According to r²SCAN, half-Heusler HfNiSi has a Pugh's ductility index (B/G) of 1.70, a longitudinal elastic wave velocity (vl) of 5.65 km/s, a shear wave velocity of 3.24 km/s, an average elastic wave velocity vm of 3.60 km/s, a θ_Debye of 427 K and a minimum lattice thermal conductivity κ_min of 1.1 W m-1 K-1.
According to r²SCAN, Rh2ZnSn [No. 225] (remark: metallic, and in good metals electrons carry most of the heat) has a Pugh's ductility index (B/G) of 6.53, a longitudinal elastic wave velocity (vl) of 4.62 km/s, a shear wave velocity of 1.65 km/s, an average elastic wave velocity vm of 1.87 km/s, a θ_Debye of 226 K and a minimum lattice thermal conductivity κ_min of 0.73 W m-1 K-1.